First-principles data

We ran r2SCAN meta-GGA on V2Fe4Al3 (P-3m1) and found that its ρ × λ (worst axis) is 26.1 ×10⁻¹⁶ Ω m². We ran r2SCAN meta-GGA on MgIn3Sn3 (No. 148) and found that its average net Bader charge per Mg atom is 1.42 e, its average net Bader charge per In atom is -0.12 e and its average net Bader charge per Sn atom is -0.35 e.